## trigonal bismuth nickel sulfide (Bi2Ni2S5) in #143
r2SCAN+rVV10 results
heat of formation: -0.42 eV/atom

## orthorhombic TaPtAl intermetallic in #74
r2SCAN+rVV10 results
heat of formation: -0.73 eV/atom

## monoclinic InGaAl4N5As in #8
DFT (r2SCAN) results
heat of formation: -0.90 eV/atom

## rhombohedral yttrium ruthenium antimonide (Y3RuSb4) in #166
r2SCAN+rVV10 results
heat of formation: -1.01 eV/atom